Simulation summary

At the DFT-r2SCAN level, Ti2RhCu2Ge2Si2 (space group P4/nmm, tetragonal) shows a volume of the conventional unit cell of 254.5 Å³, a number of formula units Z of 2 and a volume per atom of 14.14 Å³.